Compound  Space group  Case  Functional  Remark  Result
PtAl  Pmmn  -  r2SCAN  -  lowest zone-center optical phonon frequency (negative if imaginary) 45.65 cm^-1
TlBiSe2  R3m  -  PET-OMat-S (machine-learned potential)  -  lowest zone-center optical phonon frequency (negative if imaginary) 35.24 cm^-1
CaMgIn  P4/nmm  under an applied pressure of 2 GPa  PET-OMat-S (machine-learned potential)  -  lowest zone-center optical phonon frequency (negative if imaginary) 72.33 cm^-1
Cs2SrCaI2Br4  I4/mmm  -  vdW-DF-cx  -  lowest zone-center optical phonon frequency (negative if imaginary) -37.95 cm^-1
Ga3AlAsSb3  Cm  at the lattice parameters of Ga3AlPSb3  r2SCAN  -  lowest zone-center optical phonon frequency (negative if imaginary) 48.79 cm^-1
V4GaSiC2  P-6m2  -  PBEsol  -  lowest zone-center optical phonon frequency (negative if imaginary) 113.4 cm^-1
PbCdSn2Se4  C2/m  +1.5% biaxial strain in the (010) plane  PBEsol  -  lowest zone-center optical phonon frequency (negative if imaginary) 27.29 cm^-1
Ba2HFBr2  P-4m2  -  vdW-DF2  -  lowest zone-center optical phonon frequency (negative if imaginary) 71.14 cm^-1
HfZr3Pt2  P4mm  -  r2SCAN  -  lowest zone-center optical phonon frequency (negative if imaginary) 69.17 cm^-1
NiGe  P4/nmm  -4.5% (110) biaxial strain, out-of-plane dimension fixed  r2SCAN  -  lowest zone-center optical phonon frequency (negative if imaginary) 124.2 cm^-1
Ba2TaO4  I4/mmm  under an applied pressure of 2 GPa  MACE-MPA-0 (machine-learned potential)  -  lowest zone-center optical phonon frequency (negative if imaginary) 76.14 cm^-1
Ta4CoSi  I422  -  r2SCAN  -  lowest zone-center optical phonon frequency (negative if imaginary) 92.19 cm^-1
Hg4STe3  P3m1  -  PBEsol  -  lowest zone-center optical phonon frequency (negative if imaginary) 16.31 cm^-1
Cd4ZnSe5  I-4m2  -  HSE06  -  lowest zone-center optical phonon frequency (negative if imaginary) 37.02 cm^-1
BaPbSe2  P4/mmm  -  WC  -  lowest zone-center optical phonon frequency (negative if imaginary) -34.56 cm^-1
B4NPAs2  Pm  -  r2SCAN  -  lowest zone-center optical phonon frequency (negative if imaginary) -184.2 cm^-1
Ta2W2S7Se  P3m1  -  r2SCAN+D3(BJ)  -  lowest zone-center optical phonon frequency (negative if imaginary) 15.39 cm^-1
La3AuGa2  P4/mmm  -0.75% biaxial strain in the (001) plane  HSE06  -  lowest zone-center optical phonon frequency (negative if imaginary) 42.97 cm^-1
Co5Ni  P4/mmm  -  HSE06  doubtful: the run may have ended in a false, metastable or unconverged electronic or spin state  lowest zone-center optical phonon frequency (negative if imaginary) 98.16 cm^-1
B1 ScN  -  -3% equibiaxial strain in (110)  optB88-vdW  -  lowest zone-center optical phonon frequency (negative if imaginary) 281.4 cm^-1
Sr2ZnPAs  Cmc2_1  -  SevenNet-0 (machine-learned potential)  -  lowest zone-center optical phonon frequency (negative if imaginary) 65.23 cm^-1
VAu4  I4/mmm  +1.5% equibiaxial strain in (001)  PBEsol  -  lowest zone-center optical phonon frequency (negative if imaginary) 52.13 cm^-1
Mg2NiZn  Fm-3m  -  optPBE-vdW  -  lowest zone-center optical phonon frequency (negative if imaginary) 93.63 cm^-1
Ni3Sn  P6_3/mmc  -0.8% equibiaxial strain in (10-10)  r2SCAN  -  lowest zone-center optical phonon frequency (negative if imaginary) 101.9 cm^-1
Mg2SnGeAs4  I-4  -  PBEsol  -  lowest zone-center optical phonon frequency (negative if imaginary) 59.36 cm^-1
PbCaF4  I4_1/amd  -  HSE06  -  lowest zone-center optical phonon frequency (negative if imaginary) 79.09 cm^-1
In4As3Sb  R3m  -1.5% equibiaxial strain in (0001)  r2SCAN  -  lowest zone-center optical phonon frequency (negative if imaginary) 30.83 cm^-1
Rb2GeSeTe  P2_1/m  -  r2SCAN  -  lowest zone-center optical phonon frequency (negative if imaginary) 25.13 cm^-1
Sc2Se3  Immm  +0.5% uniaxial strain parallel to [010]  PET-OMat-S (machine-learned potential)  -  lowest zone-center optical phonon frequency (negative if imaginary) 57.51 cm^-1
MgAgAl  Cmcm  -  EAM (force field)  -  lowest zone-center optical phonon frequency (negative if imaginary) 45.47 cm^-1
scheelite-type LuVO4  I41/a  +0.5% biaxial strain in the (110) plane  r2SCAN  -  lowest zone-center optical phonon frequency (negative if imaginary) 111.4 cm^-1; mean clamped-ion dielectric constant 4.826; zero-frequency electronic refractive index (directional average) 2.197
hexagonal WSi2  P6222  +2% biaxial strain in the (10-10) plane, other dimensions held  r2SCAN  -  lowest zone-center optical phonon frequency (negative if imaginary) 147.3 cm^-1